Computed values

- L10 CoPt (P4/mmm), biaxial ε_∥ = -1.5%, (001) plane: GGA-PBEsol strain perpendicular to the (001) plane 1.522 %
- Nb2MoRu4Ag (P4/mmm), -1% biaxial strain in the (001) plane: r2SCAN meta-GGA strain perpendicular to the (001) plane 1.953 %